{"formula": "hafnium molybdenum boride (Hf2Mo3B4)", "sg": "Pnma, #62", "xc": "r2SCAN meta-GGA", "plasma frequency [eV]": 1.91, "v_F,rms [×10⁵ m/s]": 2.86, "λ × ρ_0 [×10⁻¹⁶ Ω m²]": 40.8, "smallest intraband plasma frequency [eV]": 1.79, "maximum Drude plasma frequency [eV]": 2.00, "figure of merit ρλ along the optimal transport axis [×10⁻¹⁶ Ω m²]": 38.4}
{"formula": "Ba12RhAu6 intermetallic", "sg": "R-3, #148", "xc": "r2SCAN meta-GGA", "plasma frequency [eV]": 1.47, "v_F,rms [×10⁵ m/s]": 2.38, "λ × ρ_0 [×10⁻¹⁶ Ω m²]": 58.4, "smallest intraband plasma frequency [eV]": 1.35, "maximum Drude plasma frequency [eV]": 1.68, "figure of merit ρλ along the optimal transport axis [×10⁻¹⁶ Ω m²]": 46.7}